Ga₂AlBP₄ (space group R3m) / LDA / unit cell volume (hexagonal axes): 423.8 Å³ / number of atoms in the cell: 24
CoIrAl₂ (space group P4/mmm) / PET-OMat-S (machine-learned potential) / cell volume V: 51.18 Å³ / number of atoms in the cell: 4
Ca₅Cu₂Sn₅ (space group Immm) / r²SCAN / unit cell volume: 613.2 Å³ / number of formula units Z: 2 / volume per atom: 25.55 Å³
PbCdSe₂ (space group P3m1) / PET-OMat-S (machine-learned potential) / unit cell volume (Z = 1): 139.7 Å³
La₂FeO₂S₂ (space group Ibam) / r²SCAN / volume of the conventional unit cell: 549.4 Å³ / number of formula units Z: 4 / volume per atom: 19.62 Å³
Ca₂RuGa₃ (space group P6₃/mmc) / r²SCAN / cell volume V (12 atoms): 229.9 Å³
V₆SiAs (space group Pm3̄) / PET-OMAD-S (machine-learned potential) / conventional cell volume: 101.2 Å³ / number of formula units Z: 1 / volume per atom: 12.65 Å³
Pd₂Ni₃ (space group C2/m) / LDA / unit cell volume (10 atoms): 118.2 Å³ / volume per atom: 11.82 Å³